At the r²SCAN level, CeIrAl4Ga2 (space group P4/mmm) shows a unit-cell volume (8 atoms) of 146.1 Å³.